Calculated properties

(001) tetragonal Ca1 H1 I1 surface (space group P4/nmm), top layer I, then Ca | r2SCAN+rVV10 | surface formation energy: 0.13 J m-2
orthorhombic Sb1 Sc5 Te4 (space group Immm) | PET-MAD-S 1.6 (machine-learned potential) | E_form: -1.28 eV/atom